Simulation summary

At the HSE06 level, a (1 1 0)-oriented surface of Ti2Zr3Mg (space group P4/mmm) (6.4 Å thick) (remark: doubtful: it includes the strain energy of another functional's geometry) shows an E_surf of 1.62 J/m².
According to r2SCAN, Sc4PdPt3 (space group P4/mmm) has a Sc 3d partial density of states at the Fermi level per eV per Sc atom of 0.55, a Pd 4d partial density of states at the Fermi level per eV per Pd atom of 0.22 and a Pt 5d partial density of states at the Fermi level per eV per Pt atom of 0.23.